Calculations on Be₃₂Se₃₁Cl (P-43m) with r2SCAN meta-GGA yield a magnetic moment of 0.00 μB/formula unit.

Calculations on UGeTe (I4/mmm) with HISS (remark: other calculations of this phase find no net moment) yield a magnetic moment of 2.02 μB/formula unit.

With r2SCAN meta-GGA, we obtain for Ti₂CSe (P6₃/mmc) a magnetic moment of 0.00 μB/formula unit.

Calculations on MnZn₂Al₆ (P-62c) with DFT-LDA yield a magnetic moment of 0.00 μB/formula unit.

Calculations on CaFe₂Al₂C (P4/mmm) with r2SCAN meta-GGA yield a magnetic moment of 0.00 μB/formula unit.

With r2SCAN meta-GGA, we obtain for LuOF (F-43m) a magnetic moment of 0.00 μB/formula unit.

Calculations on FeCoPd2 (Fm-3m) with DFT (PBEsol) (remark: doubtful; another spin order may be lower) yield a magnetic moment of 5.55 μB/formula unit.

Calculations on CoRhBO₄ (Pnma) with r2SCAN meta-GGA yield a magnetic moment of 0.00 μB/formula unit.